compound, symmetry, functional, remark, result
Cu2HfI6, C2/m, r²SCAN+D4, -, unit cell volume 636.8 Å³; number of formula units Z 2
intermetallic Hf4Ir3Cu, I4/mmm, r²SCAN, -, unit cell volume (16 atoms) 278.7 Å³
Y7V8AsO32, I-4, r²SCAN, -, unit cell volume 1120 Å³; number of formula units Z 2; volume per atom 11.67 Å³
intermetallic Nb3CuAg, I4mm, PET-OMat-S (machine-learned potential), -, unit cell volume 170.5 Å³; number of atoms in the cell 10
cadmium zinc sulfide CdZnS2, Cm, MACE-MPA-0 (machine-learned potential), -, unit cell volume (16 atoms) 368.2 Å³
magnesium sulfide MgS, P6_3mc, DFT-LDA, -, unit cell volume (12 atoms) 262.1 Å³
MnCo4Ga3, R-3m, HSE03, doubtful, "unit cell volume (hexagonal axes, Z = 3) 320.5 Å³; volume per atom 13.35 Å³"
B20 RhGe, P213, r²SCAN, -, unit cell volume 118.1 Å³; number of formula units Z 4
C2N2Se3, Pnma, HSE06+D3(BJ), -, unit cell volume (Z = 4) 579.7 Å³
KCaPuBr6, P-31c, r²SCAN+U, -, unit cell volume (18 atoms) 682.6 Å³
SrYGa4, F-43m, r²SCAN, -, unit cell volume 499.4 Å³; number of formula units Z 4; volume per atom 20.81 Å³
intermetallic Ag9Cu, P4/m, PET-MAD-S 1.6 (machine-learned potential), -, unit cell volume (10 atoms) 168.7 Å³; volume per atom 16.87 Å³
Li8PdO6, R-3, r²SCAN, -, unit cell volume (hexagonal axes) 374.4 Å³; number of atoms in the cell 45; volume per atom 8.320 Å³
intermetallic Fe3Pt13, Amm2, r²SCAN, -, unit cell volume 477.4 Å³; number of formula units Z 2
NpRh3Sn2, P6/mmm, GGA-PBE, -, unit cell volume 119.6 Å³; number of formula units Z 1
rock-salt ErSb, -, PET-OMat-S (machine-learned potential), -, unit cell volume (Z = 4) 233.3 Å³